We ran SevenNet-l3i5 (machine-learned potential) on AgMgSe$_{4}$Zn$_{2}$ (P1) and found that its energy relative to the I$\bar{4}$2m ordering is 0.473 meV/atom.